Computed values

DFT-HSE06 predicts that Na7Lu8PtS16 (P1) has a maximum local moment m$_{max}$ of 0.49 μB, a saturation magnetic polarisation J$_s$ of 0.00 T and an E(lowest non-FM order) − E(FM) of -3 meV per magnetic atom.
r2SCAN+U predicts that RbFe2Cl6 (P3m1) has a maximum local moment m$_{max}$ of 4.04 μB, a saturation magnetic polarisation J$_s$ of 0.00 T and an E(lowest non-FM order) − E(FM) of -2 meV per magnetic atom.
DFT-PBE predicts that AgCu$_2$CrCl$_6$ (R$\bar{3}$) has a maximum local moment m$_{max}$ of 2.75 μB, a saturation magnetic polarisation J$_s$ of 0.16 T and an E(lowest non-FM order) − E(FM) of 2 meV per magnetic atom.
DFT-HSE06 gives Mg$_4$Co$_2$GeO$_8$ (I4/mmm) a maximum local moment m$_{max}$ of 2.60 μB, a saturation magnetic polarisation J$_s$ of 0.00 T and an E(lowest non-FM order) − E(FM) of -58 meV per magnetic atom.